compound, symmetry, method, result
C7H13Cl2N, P212121, PET-OMAD-S+D3(BJ) (machine-learned potential), cell volume (92 atoms) 813.1 Å³; volume per atom 8.838 Å³
PbSiGe2, P3m1, DFT-LDA, cell volume 98.80 Å³; number of atoms in the cell 4; volume per atom 24.70 Å³
HgGa2O2Se2, P1, r²SCAN, cell volume (Z = 1) 140.5 Å³
Hg3Mg3SeTe5, P3m1, DFT-LDA, cell volume 388.6 Å³; number of formula units Z 1
rock-salt cadmium selenide, -, revTPSS, cell volume (8 atoms) 182.9 Å³; volume per atom 22.87 Å³
ordered Ga0.5Al0.5N, Pmmn, r²SCAN, cell volume 70.62 Å³; number of atoms in the cell 8
CaPt2Zn5, Immm, r²SCAN, cell volume (16 atoms) 282.2 Å³
Ca6MgCd3In2, I4mm, HSE, cell volume 699.7 Å³; number of formula units Z 2; volume per atom 29.15 Å³
Fr2HfCl6, P-3m1, GGA-PBEsol, cell volume 278.6 Å³; number of atoms in the cell 9
Mo2PdCu, Pmma, r²SCAN, cell volume (Z = 20) 1165 Å³
SrSnNb2O8, C2/m, mBEEF, cell volume 401.4 Å³; number of atoms in the cell 24; volume per atom 16.73 Å³
Sr2LiO2I, R-3m, r²SCAN, cell volume (hexagonal axes) 428.5 Å³; number of atoms in the cell 18; volume per atom 23.81 Å³
In5AlN6, Pmm2, r²SCAN, cell volume (12 atoms) 175.4 Å³
Y3TeSe3, I4132, r²SCAN, cell volume 1645 Å³; number of formula units Z 8
NaLiCu2O4, P-1, GGA-PBE, cell volume 88.51 Å³; number of formula units Z 1; volume per atom 11.06 Å³
baddeleyite-type hafnia, -, GGA-PBE, cell volume (Z = 4) 140.0 Å³; volume per atom 11.67 Å³
CuPt-ordered In0.5Ga0.5Sb, -, SevenNet-l3i5 (machine-learned potential), cell volume (hexagonal axes) 399.8 Å³; number of atoms in the cell 12
Ni2AuIn2, P3m1, r²SCAN, cell volume (5 atoms) 84.24 Å³; volume per atom 16.85 Å³
NBBF, C2, r²SCAN, cell volume (18 atoms) 182.0 Å³; volume per atom 10.11 Å³
Be8Cd8Sn16SbP31, P1, r2SCANh, cell volume (64 atoms) 1449 Å³; volume per atom 22.64 Å³
CuTl2As, Cmcm, r²SCAN, cell volume (Z = 4) 412.6 Å³; volume per atom 25.79 Å³
Hf4InGa, Cmmm, PET-MAD-S 1.6 (machine-learned potential), cell volume 249.1 Å³; number of formula units Z 2
CaMn3Ge, C2, r²SCAN, cell volume 1126 Å³; number of formula units Z 12
ScHI2, R3m, rVV10, cell volume (hexagonal axes) 290.9 Å³; number of atoms in the cell 12
Y2CoGe3, Cm, r²SCAN, cell volume 229.6 Å³; number of formula units Z 2
magnesium antimonide, P-3m1, GGA-PBE, cell volume 134.7 Å³; number of formula units Z 1
GaSnO(BO3), Pnma, r²SCAN, cell volume 338.5 Å³; number of atoms in the cell 28; volume per atom 12.09 Å³
GaAlPSb, P3m1, PET-OMAD-S (machine-learned potential), cell volume 97.60 Å³; number of atoms in the cell 4
Zr2N2S, P-3m1, CHGNet 0.3.0 (machine-learned potential), cell volume 75.32 Å³; number of atoms in the cell 5
Ta3Al2N, P4132, r2SCAN+rVV10, cell volume (Z = 4) 341.5 Å³
CoCrF5, Immm, r2SCAN+U, cell volume 177.7 Å³; number of formula units Z 2; volume per atom 12.69 Å³
SnHfNb2S8, P3m1, r2SCAN+D3(BJ)-ATM, cell volume (12 atoms) 254.7 Å³